crystal  space group  method  remark  result
Br2HfI  Pmmn  r²SCAN+rVV10  -  conventional cell volume (Z = 4) 532.0 Å³
CoIn2NiSn2  R3m  PET-MAD-S 1.6 (machine-learned potential)  -  unit cell volume (hexagonal axes, 18 atoms) 348.0 Å³
As4CsGd2Ru8Si4  P4/mmm  r2SCAN  -  unit cell volume 420.7 Å³; number of formula units Z 1; volume per atom 22.14 Å³
cubic Laves phase LaPt2  -  PET-OMATPES (a learned potential that was trained on r²SCAN), at its own relaxed structure and not DFT's  -  cell volume V (Z = 8) 478.6 Å³; volume per atom 19.94 Å³
CoPd2Zr  P4/mmm  PBEsol  -  cell volume V 58.55 Å³; number of formula units Z 1
magnesium selenate  Cmcm  r2SCAN  -  unit-cell volume 290.2 Å³; number of atoms in the cell 24
GaO3Ti  R3c  SevenNet-l3i5 (machine-learned potential)  -  cell volume (hexagonal axes) 317.5 Å³; number of atoms in the cell 30
CdMgSe3Zn  Imm2  optPBE-vdW  -  volume of the unit cell 323.5 Å³; number of atoms in the cell 12
Ag2AuSb  P3m1  PBE  -  unit cell volume (4 atoms) 81.43 Å³; volume per atom 20.36 Å³
rhombohedral AlBiO3  R3c  r2SCAN  -  volume of the unit cell (hexagonal axes, 30 atoms) 333.3 Å³
CsHfI3  P63/mmc  MACE-MPA-0 (machine-learned potential)  -  cell volume 418.9 Å³; number of formula units Z 2; volume per atom 41.89 Å³
Co5Cu2  R-3m  r2SCAN  -  volume of the conventional unit cell (hexagonal axes) 230.1 Å³; number of atoms in the cell 21
TiHfN2  R-3m  r²SCAN+SOC  -  conventional cell volume (hexagonal axes, 12 atoms) 127.2 Å³
CaLaNi  I4mm  r2SCAN  -  conventional cell volume (Z = 2) 166.8 Å³; volume per atom 27.80 Å³
Ba3InO9Te2  P-3m1  r2SCAN  -  unit cell volume 228.8 Å³; number of formula units Z 1; volume per atom 15.25 Å³
ordered MgPb2Te0.5S0.5Se2  C2/m  HISS  -  conventional cell volume 640.2 Å³; number of atoms in the cell 24
GaInY  P-62m  r2SCAN  -  volume of the unit cell 206.3 Å³; number of atoms in the cell 9
TlAlO2  Pna21  r2SCAN  -  volume of the unit cell 241.8 Å³; number of formula units Z 4
Cu2Hf3PdZn3  P-62m  PBEsol  -  cell volume 141.1 Å³; number of atoms in the cell 9; volume per atom 15.68 Å³
layered perovskite Sr2MoO4  I4/mmm  PET-MAD-S 1.6 (machine-learned potential)  -  cell volume 196.1 Å³; number of atoms in the cell 14
MgAg6Al  P4/mmm  PBEsol  -  volume of the unit cell (8 atoms) 132.7 Å³
ZnSe  P42/mnm  PET-MAD-S 1.6 (machine-learned potential)  -  volume of the conventional unit cell 191.2 Å³; number of formula units Z 4
Br3KMg  R-3  r²SCAN+rVV10  -  unit-cell volume (hexagonal axes) 931.5 Å³; number of atoms in the cell 30; volume per atom 31.05 Å³
Ca3Pd4Tl4  I-43m  r2SCAN  -  unit-cell volume 553.7 Å³; number of formula units Z 2
ordered Mg0.25Hg0.75O  P3m1  PBEsol  -  unit cell volume (8 atoms) 126.0 Å³; volume per atom 15.75 Å³
lanthanum iron oxide  P4/mbm  PBEsol  doubtful  cell volume (Z = 2) 110.9 Å³; volume per atom 11.09 Å³
L12 VNi3  Pm-3m  r²SCAN+rVV10  -  unit-cell volume (4 atoms) 43.57 Å³
PmRhH6  R-3m  r2SCAN  -  conventional cell volume (hexagonal axes) 208.8 Å³; number of formula units Z 3
Ge3O8Si  P2/m  SevenNet-l3i5 (machine-learned potential)  -  cell volume V 111.1 Å³; number of formula units Z 1; volume per atom 9.260 Å³
CaCuO2  P4/mmm  LAK  -  unit cell volume 48.35 Å³; number of atoms in the cell 4; volume per atom 12.09 Å³
LaMgSn2  P4/mmm  optB88-vdW  -  conventional cell volume 110.9 Å³; number of formula units Z 1
AlInN6Sc4  Amm2  TM  -  unit cell volume (24 atoms) 269.5 Å³